First-principles data

At the DFT-HSE06 level, substitutional Sn on the Si site at the CoSi2(001)/Si(001) interface, sevenfold structure (impurity sheet density 1.69×10¹⁴ cm⁻²) (remark: a lone dopant may differ; an idealized interface; the same calculation in r2SCAN failed its lab check) shows a ΔΦBn (doped − undoped) of 0.00 eV.